Computed values

Crystal & Space group & System & Method & Average lattice thermal conductivity at 300 K (BTE, r2SCAN) with the atomic mass of one element changed [W m-1 K-1] & Maximum directional κ$_L$ at 300 K from the r2SCAN phonon Boltzmann transport equation with one element's mass modified [W m-1 K-1] & κ$_{lat}$ along the lowest-conductivity axis (T = 300 K, BTE, r²SCAN, mass of one atomic species changed) [W m-1 K-1] & Ratio of maximum to minimum directional lattice thermal conductivity at 300 K from the Boltzmann transport equation with r2SCAN and an altered atomic mass for one element & Isotopically pure average lattice thermal conductivity at 300 K (r2SCAN, BTE, one element's mass changed) [W m-1 K-1] & r²SCAN BTE mode-averaged phonon linewidth normalized by frequency at 300 K with mass substitution on one element [%] \\
\hline
NaYSe$_2$ & R-3m, no. 166 & temperature: 300, mass of: Na, mass: 6.9 & Boltzmann equation in r2SCAN, with Na's mass set to 6.9 & 4.47 & 5.70 & 1.99 & 2.86 & 4.59 & 2.56 \\